First-principles data

formula  space group  method  density [g/cm³]  energy above competing phases [meV/atom]  cohesive energy [eV/atom]  states at Fermi level [per eV per atom]
Al4Nb5C5N4  R3m  r2SCAN  5.77  98  6.75  0.26